DFT results

We ran r2SCAN on monoclinic La₆In₁₁NbO₂₈ (C2) and found that its cell volume is 1386 Å³ and its number of atoms in the cell is 92.

When rhombohedral MgSrNF (R3m) is calculated with PET-MAD-S 1.6 (machine-learned potential), the unit cell volume (hexagonal axes, Z = 3) is 222.4 Å³ and the volume per atom is 18.53 Å³.

When alpha-germanium telluride (R3m) is calculated with LDA, the cell volume (hexagonal axes, Z = 3) is 152.5 Å³ and the volume per atom is 25.41 Å³.

When TmCd3 (Pm-3m) is calculated with CHGNet 0.3.0 (machine-learned potential), the unit-cell volume is 94.13 Å³ and the number of atoms in the cell is 4.

When hexagonal Ba₆GaBiSb (P6̄) is calculated with PET-MAD-S 1.6 (machine-learned potential), the unit-cell volume (9 atoms) is 385.2 Å³.

We ran PBE on MnFe4 (R-3m) (remark: doubtful) and found that its cell volume (hexagonal axes, Z = 3) is 156.9 Å³ and its volume per atom is 10.46 Å³.

When tetragonal SrLaO₂ (I4₁/amd) is calculated with r2SCAN, the conventional cell volume is 272.3 Å³ and the number of formula units Z is 4.

When willemite-II Si3N4 (I-43d) is calculated with SevenNet-0 (machine-learned potential), the conventional cell volume is 272.5 Å³ and the number of atoms in the cell is 28.

We ran PBEsol on cubic hafnium oxysulfide (P2₁3) and found that its volume of the conventional unit cell is 178.4 Å³ and its number of formula units Z is 4.

When cubic PtNi₇ (Fm3̄m) is calculated with AM05, the volume of the unit cell is 352.9 Å³, the number of formula units Z is 4 and the volume per atom is 11.03 Å³.

We ran r2SCAN on Gd3SnO (Pm-3m) and found that its volume of the unit cell is 113.1 Å³, its number of formula units Z is 1 and its volume per atom is 22.63 Å³.

When monoclinic TiMoW₄PtAl (Pm) is calculated with EAM (force field), the conventional cell volume (8 atoms) is 134.0 Å³ and the volume per atom is 16.76 Å³.